First-principles data

According to r2SCAN meta-GGA, the ZrPd₃–Ge(001) interface has an interfacial energy of 0.94 J/m2.